DFT results

PBE+U gives cubic Mn3NaNb4O12 in Im-3 a cell volume V (40 atoms) of 474.4 Å³.